W5Mn2B6 [Amm2] by DFT (r2SCAN) (remark: the magnetic order is undecided) => magnetic moment 0.00 μB per atom
Li2MoBr6 [No. 148] by r²SCAN+U+rVV10 => magnetic moment 0.22 μB per atom
ZrMnNi4 [F-43m] by DFT (r2SCAN) => magnetic moment 0.85 μB per atom
BaAgTiTaO6 [No. 216] by hybrid DFT (HSE06) => magnetic moment 0.00 μB per atom